Within r2SCAN, GaMg2Si [Amm2] (-2.25% [100] uniaxial strain, lateral dimensions fixed) is found to have a mean distance to the closest neighbouring atom of 2.562 Å, a minimum first-shell distance around Ga of 2.434 Å and a longest Ga–neighbour distance in the first coordination sphere of 2.920 Å.

Within r2SCAN, the (010) surface of Ca2(Se2O5)(SeO3) [P-1] (ending in O over O, Se and Se) is found to have an average surface stress (fxx + fyy)/2 (positive in tension) of -0.1 N/m.

Within r2SCAN, Ga3IrMg2 [P63/mmc] (remark: metallic, and in good metals electrons carry most of the heat) is found to have a bulk/shear modulus ratio of 2.20, a speed of longitudinal sound waves of 4.80 km/s, a transverse acoustic velocity of 2.55 km/s, an average sound velocity of 2.85 km/s, a Debye temperature θD of 335 K and a minimal lattice thermal conductivity (k_min) of 0.86 W/(m·K).

Within r2SCAN, Ga3ZnNa2F12 [P-1] is found to have a root-mean-square Fermi speed ⟨v_F²⟩^(1/2) of 7.47 10⁵ m/s, a plasma frequency ωp along a of 2.71 eV, an unscreened plasma frequency along b of 2.83 eV and an ωp,c of 2.81 eV.

Within r2SCAN, Ga2Cu2CaBa [P-3m1] is found to have a calculated electronic band gap of 0.00 eV.

NbTi8 [I4/mmm] was studied in r2SCAN, where its first-neighbor distance r(Ti–Ti) equals 2.87 Å and its shortest Ti–Nb bond length equals 2.92 Å.

LiAuI2 [R-3m] was studied in r2SCAN+rVV10, where its electron band mass equals 0.35 m₀.

A random alloy of LaSb1−xPx (x = 0.756) [Fm-3m] was studied in r2SCAN+rVV10, where its E_form equals -1.71 eV atom⁻¹.